First-principles data

WNb₂Zr in No. 123; r2SCAN meta-GGA; principal EFG component Vzz at the Zr site: -2.48 ×10²¹ V/m²; Zr-site field-gradient asymmetry parameter: 0.00; magnitude of the Zr quadrupole coupling constant: 10.6 MHz; highest Zr NQR frequency: 3.17 MHz; principal EFG component Vzz at the Nb site: 2.39 ×10²¹ V/m²; Nb-site field-gradient asymmetry parameter: 0.00
KCmNb₆Cl₁₈ in No. 146; r²SCAN+rVV10; principal EFG component Vzz at the K site: 0.28 ×10²¹ V/m²; K-site field-gradient asymmetry parameter: 0.00; magnitude of the K quadrupole coupling constant: 0.413 MHz; highest K NQR frequency: 0.206 MHz
YLa₅N₆ in No. 12; r2SCAN meta-GGA; principal EFG component Vzz at the Y site: 0.67 ×10²¹ V/m²; Y-site field-gradient asymmetry parameter: 0.73
Ag₂Pt₂La in No. 139; r2SCAN meta-GGA; principal EFG component Vzz at the La site: 11.8 ×10²¹ V/m²; La-site field-gradient asymmetry parameter: 0.00; magnitude of the La quadrupole coupling constant: 58.6 MHz; highest La NQR frequency: 12.6 MHz; principal EFG component Vzz at the Ag site: 2.36 ×10²¹ V/m²; Ag-site field-gradient asymmetry parameter: 0.00
Yb2(CN2)3 in R-3c; r2SCAN meta-GGA; principal EFG component Vzz at the C site: -4.17 ×10²¹ V/m²; C-site field-gradient asymmetry parameter: 0.14; principal EFG component Vzz at the N site: 1.32 ×10²¹ V/m²; N-site field-gradient asymmetry parameter: 0.62; magnitude of the N quadrupole coupling constant: 0.651 MHz; highest N NQR frequency: 0.589 MHz
Mo₂AcRbO₈ in No. 126; r2SCAN meta-GGA; principal EFG component Vzz at the Rb site: 3.96 ×10²¹ V/m²; Rb-site field-gradient asymmetry parameter: 0.00; magnitude of the Rb quadrupole coupling constant: 12.8 MHz; highest Rb NQR frequency: 6.40 MHz; principal EFG component Vzz at the Ac site: 17.3 ×10²¹ V/m²; Ac-site field-gradient asymmetry parameter: 0.00
ZnIrFe₂ in No. 123; r2SCAN meta-GGA; principal EFG component Vzz at the Fe site: -4.75 ×10²¹ V/m²; principal EFG component Vzz at the Zn site: 2.81 ×10²¹ V/m²; Zn-site field-gradient asymmetry parameter: 0.00; magnitude of the Zn quadrupole coupling constant: 8.30 MHz; highest Zn NQR frequency: 2.49 MHz
La4C2Cl5 in Immm; r²SCAN+rVV10; principal EFG component Vzz at the C site: -2.01 ×10²¹ V/m²; C-site field-gradient asymmetry parameter: 0.24
AlZnIr₂Fe₂Hf₂ in No. 115; r2SCAN meta-GGA; principal EFG component Vzz at the Al site: -0.26 ×10²¹ V/m²; Al-site field-gradient asymmetry parameter: 0.00; magnitude of the Al quadrupole coupling constant: 0.925 MHz; highest Al NQR frequency: 0.277 MHz
AuCsI₆ in No. 2; r²SCAN+rVV10; principal EFG component Vzz at the Cs site: -5.05 ×10²¹ V/m²; Cs-site field-gradient asymmetry parameter: 0.48; magnitude of the Cs quadrupole coupling constant: 0.418 MHz; highest Cs NQR frequency: 0.087 MHz
(H₃O)₂SiF₆·2H₂O in No. 14; r²SCAN+rVV10; principal EFG component Vzz at the Si site: -1.54 ×10²¹ V/m²; Si-site field-gradient asymmetry parameter: 0.58
Zr3RhIr2Zn3 in P-62m; r2SCAN meta-GGA; principal EFG component Vzz at the Zn site: 3.86 ×10²¹ V/m²; Zn-site field-gradient asymmetry parameter: 0.23; magnitude of the Zn quadrupole coupling constant: 11.4 MHz; highest Zn NQR frequency: 3.38 MHz
SnAlAg₄ in No. 123; r2SCAN meta-GGA; principal EFG component Vzz at the Al site: 0.09 ×10²¹ V/m²; Al-site field-gradient asymmetry parameter: 0.00; magnitude of the Al quadrupole coupling constant: 0.325 MHz; highest Al NQR frequency: 0.097 MHz; principal EFG component Vzz at the Sn site: -3.14 ×10²¹ V/m²; Sn-site field-gradient asymmetry parameter: 0.00
LaRuZnGa2 in P4/mmm; r2SCAN meta-GGA; principal EFG component Vzz at the La site: 1.44 ×10²¹ V/m²; La-site field-gradient asymmetry parameter: 0.00; magnitude of the La quadrupole coupling constant: 7.15 MHz; highest La NQR frequency: 1.53 MHz; principal EFG component Vzz at the Ru site: -0.61 ×10²¹ V/m²; Ru-site field-gradient asymmetry parameter: 0.00
ZnRh₂Ti in No. 123; r2SCAN meta-GGA; principal EFG component Vzz at the Ti site: 2.15 ×10²¹ V/m²; Ti-site field-gradient asymmetry parameter: 0.00; magnitude of the Ti quadrupole coupling constant: 12.8 MHz; highest Ti NQR frequency: 2.75 MHz; principal EFG component Vzz at the Rh site: -6.66 ×10²¹ V/m²; Rh-site field-gradient asymmetry parameter: 0.00
Al₃ZnY₂ in No. 69; r2SCAN meta-GGA; principal EFG component Vzz at the Zn site: 5.02 ×10²¹ V/m²; Zn-site field-gradient asymmetry parameter: 0.03; magnitude of the Zn quadrupole coupling constant: 14.8 MHz; highest Zn NQR frequency: 4.44 MHz
AlNiTi₂ in No. 139; r2SCAN meta-GGA; principal EFG component Vzz at the Ni site: 1.99 ×10²¹ V/m²; Ni-site field-gradient asymmetry parameter: 0.00; magnitude of the Ni quadrupole coupling constant: 7.79 MHz; highest Ni NQR frequency: 3.89 MHz; principal EFG component Vzz at the Al site: 0.08 ×10²¹ V/m²; Al-site field-gradient asymmetry parameter: 0.00
RbSeF6 in R-3m; r2SCAN meta-GGA; principal EFG component Vzz at the Rb site: 1.03 ×10²¹ V/m²; Rb-site field-gradient asymmetry parameter: 0.00; magnitude of the Rb quadrupole coupling constant: 3.33 MHz; highest Rb NQR frequency: 1.66 MHz; principal EFG component Vzz at the Se site: -0.182 ×10²¹ V/m²; Se-site field-gradient asymmetry parameter: 0.00
HgKSbBr₆ in No. 149; r²SCAN+rVV10; principal EFG component Vzz at the Br site: -22.7 ×10²¹ V/m²; Br-site field-gradient asymmetry parameter: 0.58; magnitude of the Br quadrupole coupling constant: 170 MHz; highest Br NQR frequency: 89.3 MHz
In₂ZrY in No. 65; r2SCAN meta-GGA; principal EFG component Vzz at the In site: -14.8 ×10²¹ V/m²; In-site field-gradient asymmetry parameter: 0.04; magnitude of the In quadrupole coupling constant: 276 MHz; highest In NQR frequency: 46.0 MHz
ZnTbB₅O₁₀ in No. 14; r2SCAN meta-GGA; principal EFG component Vzz at the Zn site: 4.78 ×10²¹ V/m²; Zn-site field-gradient asymmetry parameter: 0.45; magnitude of the Zn quadrupole coupling constant: 14.1 MHz; highest Zn NQR frequency: 4.08 MHz
SnNi₄La₂Sb₃ in No. 115; r2SCAN meta-GGA; principal EFG component Vzz at the La site: 3.11 ×10²¹ V/m²; La-site field-gradient asymmetry parameter: 0.78; magnitude of the La quadrupole coupling constant: 15.5 MHz; highest La NQR frequency: 3.10 MHz; principal EFG component Vzz at the Sn site: -18.3 ×10²¹ V/m²; Sn-site field-gradient asymmetry parameter: 0.00
Al2SnOBr6 in P21/c; r²SCAN+rVV10; principal EFG component Vzz at the Sn site: -10.1 ×10²¹ V/m²; Sn-site field-gradient asymmetry parameter: 0.55; principal EFG component Vzz at the O site: -4.72 ×10²¹ V/m²; O-site field-gradient asymmetry parameter: 0.01; magnitude of the O quadrupole coupling constant: 2.92 MHz; highest O NQR frequency: 0.876 MHz
KNb2PS10 in Pca21; r²SCAN+rVV10; principal EFG component Vzz at the K site: -1.51 ×10²¹ V/m²; K-site field-gradient asymmetry parameter: 0.73; magnitude of the K quadrupole coupling constant: 2.20 MHz; highest K NQR frequency: 1.19 MHz; principal EFG component Vzz at the P site: -2.76 ×10²¹ V/m²; P-site field-gradient asymmetry parameter: 0.69
Cu2CdSiSe2S2 in Fmm2; r2SCAN meta-GGA; principal EFG component Vzz at the Si site: 0.41 ×10²¹ V/m²; Si-site field-gradient asymmetry parameter: 0.44; principal EFG component Vzz at the Se site: 22.2 ×10²¹ V/m²; Se-site field-gradient asymmetry parameter: 0.53; principal EFG component Vzz at the S site: 9.55 ×10²¹ V/m²; S-site field-gradient asymmetry parameter: 0.04
InRhLa₂ in No. 62; r2SCAN meta-GGA; principal EFG component Vzz at the La site: -9.73 ×10²¹ V/m²; La-site field-gradient asymmetry parameter: 0.80; magnitude of the La quadrupole coupling constant: 48.5 MHz; highest La NQR frequency: 9.67 MHz; principal EFG component Vzz at the Rh site: -14.9 ×10²¹ V/m²; Rh-site field-gradient asymmetry parameter: 0.25
stannous monofluorophosphate (SnPO₃F) in No. 14; r²SCAN+rVV10; principal EFG component Vzz at the Sn site: -24.0 ×10²¹ V/m²; Sn-site field-gradient asymmetry parameter: 0.21; principal EFG component Vzz at the P site: 6.58 ×10²¹ V/m²; P-site field-gradient asymmetry parameter: 0.06; principal EFG component Vzz at the F site: 16.7 ×10²¹ V/m²; F-site field-gradient asymmetry parameter: 0.01
Rb2Ag2MgBr6 in C2/m; r²SCAN+rVV10; principal EFG component Vzz at the Rb site: -1.19 ×10²¹ V/m²; Rb-site field-gradient asymmetry parameter: 0.06; magnitude of the Rb quadrupole coupling constant: 3.83 MHz; highest Rb NQR frequency: 1.92 MHz; principal EFG component Vzz at the Ag site: 13.0 ×10²¹ V/m²; Ag-site field-gradient asymmetry parameter: 0.44
SrPbGeO5 in C2/c; r2SCAN meta-GGA; principal EFG component Vzz at the Sr site: 11.1 ×10²¹ V/m²; Sr-site field-gradient asymmetry parameter: 0.51; magnitude of the Sr quadrupole coupling constant: 82.1 MHz; highest Sr NQR frequency: 13.4 MHz; principal EFG component Vzz at the Pb site: -35.5 ×10²¹ V/m²; Pb-site field-gradient asymmetry parameter: 0.14
silver tantalate (AgTaO₃) in No. 127; r2SCAN meta-GGA; principal EFG component Vzz at the Ag site: 6.62 ×10²¹ V/m²; Ag-site field-gradient asymmetry parameter: 0.08; principal EFG component Vzz at the Ta site: -2.44 ×10²¹ V/m²; Ta-site field-gradient asymmetry parameter: 0.00; magnitude of the Ta quadrupole coupling constant: 187 MHz; highest Ta NQR frequency: 40.1 MHz
Cs₃PCl₆ in No. 14; r²SCAN+rVV10; principal EFG component Vzz at the P site: 0.175 ×10²¹ V/m²; P-site field-gradient asymmetry parameter: 0.92
NpAgTlS₃ in No. 63; r2SCAN meta-GGA; principal EFG component Vzz at the Tl site: -5.19 ×10²¹ V/m²; Tl-site field-gradient asymmetry parameter: 0.01; principal EFG component Vzz at the Ag site: -7.31 ×10²¹ V/m²; Ag-site field-gradient asymmetry parameter: 0.02